DFT-r2SCAN predicts that ZrTe5 in Cmcm, orthorhombic has a net transport spin polarization along the majority-spin direction of 0.00 %, a minimum directional plasma frequency of 0.15 eV, a largest principal plasma frequency of 0.91 eV, a bulk resistivity times mean free path, ρ0λ of 510.6 10⁻¹⁶ Ω m², a ρλ along the best axis of 335.2 10⁻¹⁶ Ω m² and a √⟨v_F²⟩ of 4.35 10⁵ m/s.
r2SCAN+rVV10 predicts that KTmMgBr6 in P-31c, trigonal has a splitting of the top two valence bands of 0.00 eV.